First-principles data

According to r2SCAN+D4, Cs1 Cu1 I2 (P4/nmm) has a unit cell volume (Z = 2) of 303.0 Å³ and a volume per atom of 37.87 Å³.